| Crystal | Space group | Case | Method | Remark | Result |
|---|---|---|---|---|---|
| Sr8P5F | I-4 | - | HSE06 | - | high-frequency dielectric constant 6.46; refractive index 2.54; optical birefringence 0.064; optical reflectivity at photon energies below E_g 0.189; electronic polarizability volume 59.2 Å³ per formula unit |
| BaTl2Se4 | Cccm, #66 | - | rev-vdW-DF2 | - | lowest zone-center optical phonon frequency (negative if imaginary) 27.91 cm-1 |
| LaAsO | P21/m | (100) surface, ending in La over O | r2SCAN | - | work function 2.8 eV |
| Ba6PdS5 | C2/m, #12 | evaluated at temperature T = 300 K | r2SCAN+rVV10 | - | cubic-to-harmonic force ratio in percent at classical thermal displacements 20; % of heat-carrying phonon scattering from 4ph processes 7 |
| Bi3InS6 | R3m, #160 | bismuth monovacancy, Wyckoff position 3a (0, 0, 0) | HSE06 | - | (3+/3-) transition level above the valence band 0.89 eV; (3+/3-) transition level below the conduction band 0.57 eV |
| Rh | Fm-3m | - | r2SCAN | - | CIE L* 93; a* coordinate in CIELAB color space 0.00; CIELAB b* 4; C* 4 |
| SiPSe | Pnna, #52 | - | r2SCAN+rVV10 | - | formation energy from the elements -0.3 eV/atom |
| KNaEuTaO5 | P4/nmm, #129 | evaluated at temperature T = 300 K | r2SCAN | - | frequency ω at which the normalized cumulative κ_L of 100 nm grains reaches 50% 55 cm-1; frequency ω at which the normalized cumulative κ_L of 100 nm grains reaches 90% 314 cm-1 |
| K4CaU3O12 | Im-3m, #229 | - | r2SCAN | - | ΔE_hull 0.0 meV atom⁻¹; cohesive energy (E_coh) 5.86 eV/atom; ρ_calc 5.75 g/cm3; ΔH_f (incl. SOC) -3.095 eV/atom |
| NiCoPd3Al | P-6m2, #187 | - | PBEsol | - | net spin moment 0.4 Bohr magnetons per atom |
| a-Si17Te70Se13 | - | - | r2SCAN+rVV10 | a learned potential made the glass | density d 4.90 g/cm3 |
| Si7C | Amm2, #38 | applied [100]–[001] shear of +1.12% | r2SCAN | - | lowest zone-center optical phonon frequency (negative if imaginary) 105.4 cm-1 |
| Pb2Sb2Te5 | P-3m1, #164 | - | r2SCAN+rVV10 shifted to the HSE06 gap | - | long-wavelength refractive index 5.47; high-frequency dielectric constant 29.9; refractive index at 589 nm 6.19; birefringence in the long-wavelength limit 0.183; double refraction for 589 nm light 2.047; direct absorption edge (α = 1 μm⁻¹) 0.92 eV |
| Rb6Br2Cl3F | C2/m, #12 | - | r2SCAN+rVV10 | - | electron effective mass 0.44 mₑ |
| UCoGe | Pnma, #62 | - | r2SCAN | - | average vacancy-set energy 2.06 eV |
| amorphous Ni77Y23 alloy | - | - | r2SCAN | a learned potential made the glass; this method failed its lab check | lattice thermal conductivity at 300 K 0.66 W m-1 K-1 |